DFT-PBE run on orthorhombic ordered Hf0.5Zr0.5 (Cmmm) finished: unit cell volume (4 atoms) = 90.48 Å³